| Formula | Symmetry | Theory | Enthalpy of formation [eV per atom] |
|---|---|---|---|
| Ba3SnH2 | Cmcm, no. 63 | r2SCAN meta-GGA | -0.7 |